Task: estimate the hybrid DFT (HSE06) result for PtRhB2 in I-4m2 (at 4.5 GPa).
Answer: near-Fermi-level density of states (DOS, window half-width ≈ 0.2 eV) 0.334 states/eV per atom and mean Fermi speed 6.612 10⁵ m/s

Task: estimate the PET-OMat-S (machine-learned potential) result for CaAuSb in P6<sub>3</sub>mc (+1.2% uniaxial strain along [1-100]).
Answer: lowest Γ-point phonon frequency excluding acoustic modes (imaginary reported as negative) 43.61 cm^-1

Q: What does HSE06+SOC give for n-type conduction in Cd<sub>2</sub>ZnS<sub>3</sub> in Imm2?
A: The Seebeck coefficient at room temperature and a carrier concentration of 1e+18 cm⁻³ is -276 μV/K, the Seebeck coefficient at room temperature and a carrier concentration of 1e+19 cm⁻³ is -108 μV/K and the Seebeck coefficient at room temperature and a carrier concentration of 1e+20 cm⁻³ is -28 μV/K.

Task: estimate the HSE06+SOC result for hole transport in SrCaZnBi<sub>2</sub> in Cmc2<sub>1</sub>.
Answer: Seebeck coefficient at 900 K and a carrier concentration of 1e+18 cm⁻³ -22 μV/K, Seebeck coefficient at 900 K and a carrier concentration of 1e+19 cm⁻³ -11 μV/K and Seebeck coefficient at 900 K and a carrier concentration of 1e+20 cm⁻³ 69 μV/K